Within DFT (PBEsol), ScInN2 (Cm) is found to have a cell volume V of 285.9 Å³, a number of formula units Z of 6 and a volume per atom of 11.91 Å³.
Within DFT (r2SCAN), Cr₃Co₇ (C2/m, no. 12) (remark: doubtful: a missing or small moment may come from starting with too little spin, or none) is found to have a cell volume V of 205.6 Å³ and a number of formula units Z of 2.